Calculated properties

BeZnS2 in Pna21, bands: hse06, direction: fastest, kelvin: 300, field: 100, length: 50 by ensemble Monte Carlo (on r²SCAN's valleys corrected by HSE06) (remark: with couplings borrowed from higher states) -> maximum electron drift velocity 1.16 10⁷ cm/s, applied field needed to bring electrons to 90% of their highest drift velocity 200 kV/cm, drop in electron drift velocity from its peak to its value at twice the peak field 11 %, electron drift velocity v_d at E = 100 kV/cm 0.77 10⁷ cm/s, average carrier energy for electrons under a 100 kV/cm applied field 0.059 eV, transient electron drift velocity averaged over the initial 50 nm at 100 kV/cm 0.75 10⁷ cm/s
In2MgGeP4 in I-42m, bands: hse06, direction: fastest, kelvin: 300, field: 100, length: 50 by ensemble Monte Carlo (on r²SCAN's valleys corrected by HSE06) -> maximum electron drift velocity 1.56 10⁷ cm/s, applied field needed to bring electrons to 90% of their highest drift velocity 12 kV/cm, electric field at peak electron drift velocity 17 kV/cm, drop in electron drift velocity from its peak to its value at twice the peak field 25 %, electron drift velocity v_d at E = 100 kV/cm 0.76 10⁷ cm/s, average carrier energy for electrons under a 100 kV/cm applied field 0.330 eV